compound; space group; functional; remark; result
CdSbAs; P3m1; rev-vdW-DF2; -; "volume of the unit cell 78.37 Å³; number of atoms in the cell 3"
Nb8C5; R-3m; PBEsol; -; volume of the unit cell (hexagonal axes, 39 atoms) 508.1 Å³
RaPoO3; Imma; r2SCAN+rVV10; -; "volume of the unit cell 346.4 Å³; number of formula units Z 4; volume per atom 17.32 Å³"
LiLuS2; I41/amd; r2SCAN; -; "volume of the unit cell (Z = 4) 310.2 Å³; volume per atom 19.39 Å³"
Ni7Sn; Fm-3m; PET-OMat-S (machine-learned potential); -; "volume of the unit cell 380.0 Å³; number of formula units Z 4"
CuAlGeS4; I-4; HSE06; -; "volume of the unit cell 291.1 Å³; number of atoms in the cell 14"
Sr4Cu3Zn; P-6m2; r2SCAN; -; volume of the unit cell (Z = 1) 255.9 Å³
VAu; R-3m; PBEsol; -; volume of the unit cell (hexagonal axes, Z = 3) 90.35 Å³
Sn7CuO8; Cm; vdW-DF-C09; doubtful; "volume of the unit cell 563.0 Å³; number of formula units Z 2"
MgPb2Se3; P-3m1; HISS+SOC; -; "volume of the unit cell 156.6 Å³; number of atoms in the cell 6"
K2AgCoF6; Fm-3m; SevenNet-0 (machine-learned potential); -; "volume of the unit cell 608.7 Å³; number of formula units Z 4"
chalcopyrite copper iron sulfide; -; r2SCANh; -; "volume of the unit cell 292.0 Å³; number of formula units Z 4"